Calculated properties

InSbTe₂ [Fd3̄m, No. 227] by DFT (r2SCAN) → cell volume 2054 Å³, number of formula units Z 16
anti-NiAs-type NbN by PET-OMat-S (machine-learned potential) → cell volume (4 atoms) 43.72 Å³, volume per atom 10.93 Å³
ZnCdPt₂ [P4/mmm, No. 123] by PET-OMat-S (machine-learned potential) → cell volume 64.30 Å³, number of formula units Z 1
PuRbO₃ [Pm3̄m, No. 221] by DFT (r2SCAN) → cell volume 78.85 Å³, number of atoms in the cell 5
InP [P6₃/mmc, No. 194] by PET-OMAD-S (machine-learned potential) → cell volume 82.96 Å³, number of formula units Z 2
In₂CdAs₂Te [P3m1, No. 156] by r2SCAN+rVV10 → cell volume (6 atoms) 180.6 Å³, volume per atom 30.10 Å³
Ga₄As₃Bi [P4̄3m, No. 215] by SevenNet-0 (machine-learned potential) → cell volume 207.7 Å³, number of formula units Z 1
1T-TiS₂ by PBE+D3 → cell volume 54.06 Å³, number of atoms in the cell 3
Ti₃ScN₄ [Pm3̄m, No. 221] by PET-OMat-S (machine-learned potential) → cell volume 80.22 Å³, number of formula units Z 1
Gd₄Sb₃ [I4̄3d, No. 220] by r2SCAN+rVV10 → cell volume (Z = 4) 795.5 Å³, volume per atom 28.41 Å³
Sn₃VS₆Se₂ [P2/m, No. 10] by PBE+D3(BJ) → cell volume (Z = 1) 263.9 Å³, volume per atom 21.99 Å³
BaS [R3m, No. 160] by hybrid DFT (HSE06) → cell volume (hexagonal axes) 392.3 Å³, number of atoms in the cell 12
Zn₄Sn₄Te₇Se [Cm, No. 8] by rev-vdW-DF2 → cell volume 987.4 Å³, number of formula units Z 2
zinc-blende GaSb by PET-MAD-S 1.6 (machine-learned potential) → cell volume 231.3 Å³, number of atoms in the cell 8, volume per atom 28.91 Å³
LaCmAu2 [Pmmn] by DFT (r2SCAN) → cell volume (8 atoms) 211.6 Å³
beta-MnO₂ by DFT (PBEsol) (remark: not the ground state) → cell volume (6 atoms) 55.22 Å³
Ba4La2AlInO2 [I4/mmm] by DFT (r2SCAN) → cell volume 606.9 Å³, number of formula units Z 2
FeCuCaGe₂ [I4̄m2, No. 119] by DFT (r2SCAN) (remark: not the ground state; doubtful) → cell volume 173.9 Å³, number of formula units Z 2
Cu₃Ni₂ [R3̄m, No. 166] by EAM (force field) → cell volume (hexagonal axes) 171.6 Å³, number of atoms in the cell 15
PtAg3 [Pmmm] by DFT (r2SCAN) → cell volume (4 atoms) 66.56 Å³
Hf₂B₂O₇ [Pnma, No. 62] by DFT (r2SCAN) → cell volume 426.4 Å³, number of formula units Z 4, volume per atom 9.690 Å³
NaSbTi₂O₆ [C2/m, No. 12] by DFT (PBEsol) → cell volume (Z = 2) 291.9 Å³
GaAgTi₆ [P6̄m2, No. 187] by PET-OMat-S (machine-learned potential) → cell volume (8 atoms) 134.6 Å³
AlMoV₂ [Ama2, No. 40] by hybrid DFT (HSE06) → cell volume 223.4 Å³, number of atoms in the cell 16
Na5Ru2P2 [I4/mmm] by DFT (r2SCAN) → cell volume 443.7 Å³, number of atoms in the cell 18
Cu₂BaP₂ [I4/mmm, No. 139] by DFT (r2SCAN) → cell volume (10 atoms) 192.5 Å³
Cs2PdTe2 [Pbam] by AM05 → cell volume 379.3 Å³, number of atoms in the cell 10, volume per atom 37.93 Å³
Ru₃KO₆ [P1̄, No. 2] by r2SCAN+rVV10 → cell volume (20 atoms) 282.4 Å³, volume per atom 14.12 Å³
GaV₂Si [P6₃/mmc, No. 194] by hybrid DFT (HSE06) → cell volume (Z = 2) 118.2 Å³, volume per atom 14.77 Å³
PdCd₇Hg₈O₁₆ [P1̄, No. 2] by hybrid DFT (HSE06) → cell volume 526.7 Å³, number of atoms in the cell 32, volume per atom 16.46 Å³
Al₂LuLaO₆ [P4/mmm, No. 123] by DFT (r2SCAN) → cell volume 103.1 Å³, number of formula units Z 1, volume per atom 10.31 Å³
PtGeS [P2₁3, No. 198] by PBEsol0 → cell volume (12 atoms) 197.5 Å³, volume per atom 16.46 Å³